Computed values

Compound  Space group  Functional  Plasma frequency [eV]  Rms Fermi velocity [×10⁵ m/s]  Resistivity times mean free path [×10⁻¹⁶ Ω m²]  Lowest plasma frequency [eV]  Highest plasma frequency [eV]  Resistivity times mean free path along best axis [×10⁻¹⁶ Ω m²]
tetragonal Pt8Mg2As  P4/mmm  r2SCAN  4.38  3.86  11.1  3.95  4.58  10.4